formula & space group & theory & result \\
\hline
CrB-type ScSi & - & DFT-LDA & cell volume 137.5 Å³; number of atoms in the cell 8 \\
orthorhombic GeTeS & I2₁2₁2₁ & r2SCAN+rVV10 & volume of the conventional unit cell (Z = 4) 350.0 Å³ \\
orthorhombic SnIrFeMn & Pmmm & DFT (PBEsol) & unit cell volume 57.60 Å³; number of formula units Z 1 \\
Rb3Mo2Cl9 & R3m & DFT (PBE) & cell volume (hexagonal axes) 1274 Å³; number of formula units Z 3 \\
In4SeS3 & P3m1 & PBE+D3(BJ) & unit cell volume 217.0 Å³; number of formula units Z 1 \\
triclinic C₆H₇O₃F & P1 & r2SCAN+rVV10 & volume of the conventional unit cell 134.8 Å³; number of formula units Z 1 \\
cubic BiSI & F-43m & r2SCAN+rVV10 & cell volume (Z = 16) 1762 Å³; volume per atom 36.70 Å³ \\
rhombohedral Pt₃Mg₂O₈ & R-3m & DFT (PBEsol) & conventional cell volume (hexagonal axes, 39 atoms) 456.8 Å³; volume per atom 11.71 Å³ \\